* KSb (space group P21/c, no. 14): r2SCAN0 cell volume 610.1 Å³, number of formula units Z 8